| compound | symmetry | method | result |
|---|---|---|---|
| Ba2RhO4 | I4/mmm | DFT (r2SCAN) | theoretical bandgap 0.00 eV |
| ZnNi2O3(O2) | Pmmn | r2SCAN+U+rVV10 | fractional change in magnetic moment per fractional change in volume 0.16; bulk modulus −V(∂P/∂V) 34.4 GPa |
| K1 La1 Mn1 Te3 | Cmcm | r2SCAN+rVV10 | electron effective mass for density of states calculations 4.2 m0; effective density of states at the conduction band edge at 300 K 2.2e+20 per cm³; ΔE to next CB (same spin) 0.00 eV; effective mass of holes 1.8 m0; density of states effective mass of holes 3.2 m0; VB effective density of states at 300 K 1.4e+20 per cm³ |
| C19H15NO2 | P-1 | r2SCAN+rVV10 shifted to the HSE06 gap | RI (long-wavelength limit) 1.86; high-frequency dielectric constant 3.44; real refractive index (589 nm) 1.94; long-wavelength birefringence 0.247; birefringence (λ = 589 nm) 0.311; reciprocal dispersive power 9.5 |